First-principles data

r²SCAN run on orthorhombic Sc3PtN in Pnma, #62 finished: second-order elastic constant C44 = 64.4 GPa, second-order elastic constant C55 = 52.9 GPa, second-order elastic constant C66 = 68.5 GPa